[MACE-MPA-0+D3(BJ) (machine-learned potential)] cubic ordered AlSb0.25P0.75 [P-43m]: volume of the conventional unit cell = 175.8 Å³, number of atoms in the cell = 8